Calculations on Ga5Ru6Sb (space group Immm, orthorhombic) with r2SCAN meta-GGA yield an EFG Vzz (Sb) of 1.06 ×10²¹ V/m², an EFG asymmetry parameter η at the Sb site of 0.57, a Sb quadrupolar coupling magnitude of 13.9 MHz and a highest-frequency Sb NQR line of 3.95 MHz.
With MACE-MPA-0 (machine-learned potential), we obtain for AgAsGa2Se2 (space group I-4m2, tetragonal) a wavenumber of the lowest-lying optical phonon at the Brillouin zone centre (negative if imaginary) of 37.47 1/cm.
Calculations on CRhV2(11-20) (space group P63/mmc, hexagonal) (thickness t = 4.2 Å) with DFT (PBEsol) yield a surface energy of 3.19 J/m².
With DFT (PBEsol), we obtain for zirconium monogermanide (ZrGe) (space group Cmcm, orthorhombic) (remark: without LO-TO splitting) an ω_max(Γ) of 254 1/cm.
With r2SCAN meta-GGA, we obtain for Au3Cu4O12Y (space group Im-3, cubic) a bulk modulus of 200 GPa.
With r2SCAN meta-GGA, we obtain for Be2GeSiP4 (space group I-4) a cell length a of 5.151 Å, a lattice parameter c of 10.30 Å, a mass density of 2.950 g cm⁻³ and a mean nearest-neighbor separation of 2.201 Å.
Calculations on Cl6CsK3Rb2 (space group C2/m, monoclinic) with r2SCAN+rVV10 yield an electron band mass of 0.44 m_e.
With HSE06 hybrid DFT, we obtain for FH5NO3P (space group P-1, triclinic) a theoretical energy gap of 7.52 eV.
Calculations on FO7Ta3 (space group Cmmm, orthorhombic) with HSE06 hybrid DFT yield a theoretical energy gap of 3.50 eV.
With HSE06 hybrid DFT, we obtain for Cr2FeO8Sr (space group C2/m, monoclinic) a theoretical energy gap of 1.38 eV.
With DFT (PBEsol), we obtain for TiVCSi (space group P-3m1) (-0.8% uniaxial strain along [0001]) a near-Fermi-level density of states (DOS, window half-width ≈ 0.2 eV) of 0.419 states/eV per atom, an E_strained − E_unstrained of 0.583 meV atom⁻¹ and a uniaxial normal stress (compression negative) of -2.243 GPa.
With HSE06 hybrid DFT, we obtain for CaMg6Cu6 (space group P6/mmm) a near-Fermi-level density of states (DOS, window half-width ≈ 0.4 eV) of 0.340 states/eV per atom.
With r2SCAN meta-GGA, we obtain for S3TlY4(10-16) (space group P63/mmc, hexagonal) a surface energy of 0.98 J/m².
With r2SCAN+rVV10, we obtain for arsenic dioxide (AsO2) (space group P-1, triclinic) a phonon free energy Fph(50 K) of 76 meV atom⁻¹, a phonon free energy Fph(100 K) of 75 meV atom⁻¹, a phonon free energy Fph(200 K) of 66 meV atom⁻¹, a phonon free energy Fph(298 K) of 50 meV atom⁻¹, a phonon free energy Fph(600 K) of -31 meV atom⁻¹ and a phonon free energy Fph(1000 K) of -192 meV atom⁻¹.
With HSE06 with spin–orbit coupling, we obtain for p-type carriers in Sb2Sn2Te5 (space group P-3m1, trigonal) a Seebeck coefficient α for a doping density of 1e+18/cm³ at 600 K of 208 μV/K, a Seebeck coefficient α for a doping density of 1e+19/cm³ at 600 K of 331 μV/K and a Seebeck coefficient α for a doping density of 1e+20/cm³ at 600 K of 197 μV/K.
Calculations on AgTiVO5 (space group C2/c) with r2SCAN meta-GGA yield an EFG Vzz (V) of 1.29 ×10²¹ V/m², an EFG asymmetry parameter η at the V site of 0.20, a V quadrupolar coupling magnitude of 1.62 MHz and a highest-frequency V NQR line of 0.345 MHz.
With r2SCAN meta-GGA, we obtain for the (110) facet of silver hexafluorophosphate (AgPF6) (space group Fm-3m, cubic) (terminated by 2 F, with AgPF2 beneath, from the bulk band edges) a surface EA of 3.83 eV.
Calculations on Br5Ge2Rb (space group Cmcm, orthorhombic) with r2SCAN+rVV10 yield a convex hull distance ΔE_hull of 29 meV atom⁻¹, a cohesion energy of 2.98 eV per atom and a mass density of 4.19 g cm⁻³.
Calculations on PoSe4Te (space group P2/m, monoclinic) (+5.4% shear, axes [100] and [010]) with r2SCAN+D3(BJ) yield a mean nearest-neighbor separation of 2.824 Å, a shortest Po–neighbor distance in the first coordination shell of 2.861 Å and a longest Po–neighbour distance in the first coordination sphere of 2.891 Å.
With r2SCAN with HSE06 band edges, we obtain for oxygen on the fluorine site (O_F) in cesium tetrafluoroantimonate(III) (CsSbF4) (space group Pbam, orthorhombic) (Wyckoff site 4h, x = 0.16, y = 0.1, z = 0.5) an emission linewidth at 300 K for electron capture by the 0 charge state of 0.73 eV.
Experimentally, Al0.2Ga0.8Sb (alloy, F-43m) has a band gap of 0.94 eV (300 K, cast ingot, p-type 8.6e17 to 2.8e18 cm-3, optical). With DD-r2SCANH, we obtain for Ga4AlSb5 (space group I-4m2) a theoretical energy gap of 0.91 eV.
Calculations on scheelite-type barium molybdate with r2SCAN meta-GGA yield a constant-volume specific heat (Cv, 298 K) of 0.389 J/(g K).
Calculations on Sn2Ge13Si (space group P3m1) with DFT (PBEsol) yield a cell volume per atom of 24.1 Å3/atom.
Calculations on a neutral vacant boron site (Va_B) in B2Ba2CaPt7 (space group C2/m, monoclinic) (36 atoms/cell) with HSE06 hybrid DFT yield a near-Fermi-level density of states (DOS, window half-width ≈ 0.4 eV) of 0.239 states/eV per atom.